formula, space group, method, cell volume (Z = 2) [Å³], volume per atom [Å³]
SbSmTe, No. 129, r2SCAN, 176.3, 29.38